Compound & Symmetry & Method & Result \\
\hline
As2 Pd1 Se3 Y6 & C2/m, No. 12 & r2SCAN & resistivity times mean free path along worst axis 41.7 ×10⁻¹⁶ Ω m² \\
CaNpO4 & C2/m & r2SCAN & site moments (Np) 0.95 μB \\